With r2SCAN+rVV10, we obtain for As3 Mg2 Sr2 (C2/m) a bulk modulus K of 50 GPa. Calculations on YCr4Cm3O12 (Pm) with r2SCAN+U shifted to the HSE06 gap yield a threshold energy for direct absorption of 1 per micrometer of 4.55 eV, a calculated absorption threshold measured from the band-gap energy of 0.24 eV, a threshold energy for direct absorption of 10 per micrometer of 5.08 eV, an absorption coefficient at 589 nm from direct transitions of 0.00 per μm and an ideal solar cell efficiency η (thickness L = 0.5 μm, direct absorption) of 0.0 %. Calculations on Se9 V2 (C2/c) with HSE06 hybrid DFT yield a calculated minimum direct band gap of 1.74 eV. Calculations on Ir1 Pt3 (R-3m) with r2SCAN meta-GGA yield an elastic tensor component C11 of 412 GPa, an elastic tensor component C12 of 253 GPa, an elastic tensor component C13 of 221 GPa, an elastic tensor component C33 of 450 GPa, an elastic tensor component C44 of 94.6 GPa and an elastic tensor component C14 of 21.5 GPa. Calculations on Al4 Cu1 Pt3 Th2 (P-4m2) with r2SCAN meta-GGA yield a mean net atomic charge of Th from Bader analysis of 1.87 e, a mean net atomic charge of Pt from Bader analysis of -3.18 e, a mean net atomic charge of Cu from Bader analysis of -1.06 e and a mean net atomic charge of Al from Bader analysis of 1.71 e. With r2SCAN+rVV10, we obtain for I-4 Ni3P(100) on Pnma ThS2(100) a smallest cross-interface atomic separation of 2.19 Å and an interface dipole Δ of -0.498 eV. With PET-OMAD-S+D3(BJ) (machine-learned potential), we obtain for H₄NBr phase III (ε_[100] = -0.75%, uniaxial) a lowest zone-center optical phonon frequency (negative if imaginary) of 67.40 1/cm. With r2SCAN+rVV10, we obtain for the (11-20) facet of Cs6 Mg1 O4 (P6₃mc) (remark: perhaps lowered by a distortion) a surface formation energy of 0.2 J/m2. With r2SCAN's bands fitted to HSE06's (with spin-orbit coupling), we obtain for Ag1 B2 Cu1 Se4 (P222₁) a SOC-included HSE06 gap of the input bands of 2.40 eV. Calculations on Cu1 K2 O6 Pt2 (C2/m) with r2SCAN+U yield a shortest Cu–O bond length of 1.99 Å, a shortest Pt–O bond length of 2.03 Å and a shortest K–O bond length of 2.66 Å. Calculations on Al2 Cs1 Rb1 S4 (C2) (ε_[010] = -3%, uniaxial) with DFT (PBEsol) yield a strain energy E_s of 1.628 meV/atom and an applied uniaxial stress (σ > 0 for tension) of -0.606 GPa. Calculations on Pb1 Si1 Sn1 Sr2 (Pm) (lattice fixed to that of Sr₂SnSiGe) with HSE06 hybrid DFT yield an electronic density of states near the Fermi level (within about 0.2 eV) of 0.265 states/eV per atom. With r2SCAN meta-GGA, we obtain for Na2LaPuS4 (P2/m) an electron effective mass m_n* (density of states) of 8.7 m_e, a N_c at 300 K of 6.4e+20 per cm³, a gap to the next-higher conduction band in the same spin channel of 0.15 eV, an exchange splitting between the conduction band minima of the two spin channels of 0.87 eV, a m_h* of 3.6 m_e and a hole DOS effective mass of 4.3 m_e. With HSE12, we obtain for B1 Ga1 Ta4 (P4/mcc) a calculated band gap E_g of 0.0 eV. Calculations on LaPt4Al6 (P-6m2) with r2SCAN meta-GGA yield an imaginary dielectric function ε_2 (interband only) at 3 eV of 11 and an imaginary dielectric function ε_2 (interband only) at 5 eV of 9.8. Calculations on ordered ZnSe₀.₈₇₅S₀.₁₂₅ (F-43m) with r2SCAN meta-GGA yield a S-site V_zz of 0.00 ×10²¹ V/m². Calculations on Bi4SeTe5 (Imm2) with DFT (PBEsol) yield a ρ of 8.177 g/cm3, a mean NN distance of 3.080 Å, a lattice parameter a of 4.215 Å, a b-axis lattice constant of 6.295 Å, a lattice constant c of 23.77 Å and an average distance from the Bi site to its 6 nearest neighbors of 3.151 Å. Calculations on Ni1 O5 Ti2 (Cmcm) with r2SCAN+U yield a net spin moment of 0.0 μ_B/atom. With r2SCAN meta-GGA, we obtain for Al3 Au4 Cu1 Sr2 (P-4m2) a N(E_F) of 0.47 per eV per atom. With DFT (PBEsol), we obtain for Au1 Co2 Cu1 Pt4 (P4mm) (ε_biax = +3% in the (110) plane) a strain component in the direction normal to (110) of -3.674 %. Calculations on Mn1 O6 Pd1 S1 (P-31c) with r2SCAN+U yield a ρ of 5.24 g/cm3 and an energy relative to the most stable decomposition products of 294 meV/atom. With HSE06 hybrid DFT, we obtain for Hf1 O4 Sn1 (P2/c) a calculated band gap E_g of 5.2 eV. Calculations on Au3 Bi4 Y3 (I-43d) with r2SCAN+rVV10 and r2SCAN yield a dimensionless Fröhlich coupling strength for electrons of 0.091, a stabilisation energy of the electron polaron of 1.3 meV, a m*_pol (electron) of 0.18 m_e, a hole Fröhlich parameter α_h of 0.192, a h⁺ polaron binding energy of 2.8 meV and a hole effective mass including the polaron correction of 0.74 m_e. Calculations on C1 La2 Mg1 Sb1 (P4/mmm) with r2SCAN meta-GGA yield a mean ε2 over 800–2500 nm (interband only, no Drude term) of 10.